First-principles data

SevenNet-l3i5 (machine-learned potential) gives Mg₂ZnCdTe₄ (No. 6) a vt (polycrystal) of 1.678 km/s and a Debye temperature (elastic) of 173.5 K. PET-OMat-S (machine-learned potential) gives Ni6Au2Sn7Pb5 (Pm) a vt (polycrystal) of 1.607 km/s and a Debye temperature (elastic) of 192.6 K. r2SCAN gives In₃AlAs₂Sb₂ (No. 42) a vt (polycrystal) of 2.304 km/s and a Debye temperature (elastic) of 245.3 K. PBEsol predicts that MnCuNi₂Al₄ (No. 123) has a vt (polycrystal) of 3.533 km/s and a Debye temperature (elastic) of 508.4 K. EAM (force field) predicts that TaTiW₂ (No. 131) has a vt (polycrystal) of 2.597 km/s and a Debye temperature (elastic) of 337.9 K. PET-OMat-S (machine-learned potential) predicts that ordered Ta₀.₂₅Nb₁.₇₅Pt (No. 107) has a vt (polycrystal) of 2.019 km/s and a Debye temperature (elastic) of 261.1 K. PET-MAD-S 1.6 (machine-learned potential) predicts that InSnIBr₂ (No. 12) has a vt (polycrystal) of 1.011 km/s and a Debye temperature (elastic) of 98.94 K. MACE-MPA-0 (machine-learned potential) predicts that Sc₄Fe₃Ru (No. 229) has a vt (polycrystal) of 2.722 km/s and a Debye temperature (elastic) of 361.4 K. SevenNet-l3i5 (machine-learned potential) gives Hf₂SnSiO₈ (No. 44) a vt (polycrystal) of 3.497 km/s and a Debye temperature (elastic) of 515.5 K. PBEsol gives Cu₂Al₂Se₃Te (No. 5) a vt (polycrystal) of 2.378 km/s and a Debye temperature (elastic) of 280.5 K. MACE-MPA-0 (machine-learned potential) predicts that Pt₁₂GaPbAl₂ (No. 139) has a vt (polycrystal) of 1.807 km/s and a Debye temperature (elastic) of 241.9 K. PET-OMat-S (machine-learned potential) predicts that Mg₆TlGaN (No. 216) has a vt (polycrystal) of 2.514 km/s and a Debye temperature (elastic) of 312.6 K. r2SCAN gives Mn₃Pb (No. 194) (at a pressure of 2 GPa) a vt (polycrystal) of 2.215 km/s and a Debye temperature (elastic) of 280.8 K. MACE-MPA-0 (machine-learned potential) gives Be₃CdSe₂Te₂ (No. 42) a vt (polycrystal) of 2.501 km/s and a Debye temperature (elastic) of 292.1 K. PBEsol predicts that ordered AlP₀.₂Sb₀.₈ (No. 82) has a vt (polycrystal) of 2.808 km/s and a Debye temperature (elastic) of 309.3 K. PBEsol predicts that InGa₄P₄As (No. 160) has a vt (polycrystal) of 3.151 km/s and a Debye temperature (elastic) of 373.9 K. PBEsol predicts that ScIn₂AlO₆ (No. 12) has a vt (polycrystal) of 3.851 km/s and a Debye temperature (elastic) of 575.0 K.